First-principles data

compound	space group	case	method	remark	result	observed
tetragonal CaIrPtAl₂	P4/nmm	-	r²SCAN	-	dNN(Ir–Al) 2.45 Å; dNN(Pt–Al) 2.51 Å; dNN(Ca–Ir) 3.16 Å	-
Cs3RbTl2H6	P-3m1	-	r²SCAN with spin–orbit coupling	-	SOC-corrected r2SCAN band gap 1.82 eV	-
tetragonal tricobalt phosphide (Co₃P)	I-4	-	r²SCAN	-	total magnetic moment per atom 0.9 μB per atom	-
YAG (Y3Al5O12)	Ia-3d	Ti on Y's site, in the growth that favours it most	r²SCAN with HSE06 band edges	-	defect formation energy of the +1 charge state for EF at the valence band edge -2.26 eV; defect formation energy of the -1 charge state for EF at the valence band edge 6.02 eV	-
CrB-type tantalum monoboride	-	+0.8% (001) biaxial strain	HSE	-	lowest zone-center optical phonon frequency (negative if imaginary) 161.5 cm-1	-
η2-CuAl	-	(51-1) surface, outermost layer CuAl₂, subsurface Cu₃Al	r²SCAN	-	isotropic surface stress f (tensile positive) 2.2 N/m	-
Sc3AlC3	Pmma	-	r²SCAN	-	number of electrons in occupied 3d states per Sc atom 1.8; EF-referenced center of mass of the occupied Sc 3d partial DOS -2.76 eV; number of electrons in occupied 3p states per Al atom 2.3; EF-referenced center of mass of the occupied Al 3p partial DOS -2.82 eV; number of electrons in occupied 2p states per C atom 3.3; EF-referenced center of mass of the occupied C 2p partial DOS -4.09 eV	-
non-crystalline Si₀.₃₉La₀.₃₆Sc₀.₂₅O₁.₀₃N₀.₄₄	-	-	HSE	a learned potential made the glass	calculated bandgap energy with band tails included 4.029 eV	-
Mn4CuTe8	F-43m	-	r²SCAN	-	elastic modulus C44 18.40 GPa; largest single-site spin moment (m_max) 3.891 Bohr magnetons; isotropic Poisson ratio (VRH) 0.308; polycrystalline longitudinal sound velocity 3.160 km s⁻¹; transverse acoustic velocity vT in polycrystalline form 1.666 km s⁻¹; Debye temperature from elastic constants 185.4 K	-
ferroelectric lithium tantalate	-	Rh(Ta), 1 in every 8 substituted	RS-DDH	-	calculated largest gap near EF 1.584 eV; calculated energy gap between occupied and unoccupied states 0.000 eV; total spin magnetic moment of the cell 2 Bohr magnetons; largest single-site spin moment (m_max) 1.060 Bohr magnetons	undoped LiTaO3 (R3c): band gap 4.7 eV
triclinic C₁₅H₁₆ClCuN₃O₂	P-1	-	HSE	-	calculated energy gap 3.0 eV	-
rhombohedral CdGa₄Sb₄Se	R3m	Si(Ga), 3a site (0, 0, 0.6), most favorable growth conditions for the defect	r²SCAN+rVV10 with HSE06 band edges	-	defect formation energy of the +1 charge state for EF at the valence band edge 0.17 eV; defect formation energy of the 0 charge state for EF at the valence band edge 0.96 eV	-
monoclinic Cu₂GaSeS₂	Cc	-	r²SCAN	-	Drude plasma energy ħΩ_p 2.62 eV; root-mean-square Fermi velocity 3.27 ×10⁵ m/s; resistivity–mean free path product (ρλ) 25.1 ×10⁻¹⁶ Ω m²; minimum plasma frequency 2.23 eV; largest intraband plasma frequency 3.09 eV; electrical resistivity times electron mean free path (ρ·λ) for transport along the best axis 18.1 ×10⁻¹⁶ Ω m²	-
tetragonal Pd₆GeBi	P4/mmm	-	r²SCAN	-	zz component of the Ge electric-field-gradient tensor in its principal axis system -2.07 ×10²¹ V/m²; electric field gradient asymmetry η at the germanium nucleus 0.00; absolute value of the nuclear quadrupole coupling constant of germanium 9.80 MHz; highest nuclear quadrupole resonance frequency of germanium 1.63 MHz; zz component of the Bi electric-field-gradient tensor in its principal axis system 13.6 ×10²¹ V/m²; electric field gradient asymmetry η at the bismuth nucleus 0.00	-
monoclinic RbAg₂PSe₃S	Cm	-	HSE	-	calculated energy gap 1.6 eV	-
tetragonal Hf₄NiGa	I422	-	r²SCAN	-	CIE L* 77; CIELAB a* 4; CIELAB b* 4; chroma C* 6	-